DFT results

- SiN [P63/mmc]: r²SCAN+rVV10 density 3.02 g/cm³, cohesive energy 5.67 eV/atom; vs experiment: SiN (phase not stated): density = 3.17 g/cm³ (silicocyanogen, (Si2N2)x)
- Al$_3$P$_2$N [Cmc2$_1$]: PET-OMAD-S (machine-learned potential) longitudinal speed of sound in a polycrystal 8.241 km/s, transverse speed of sound in a polycrystal 4.459 km/s, elastic Debye temperature 584.2 K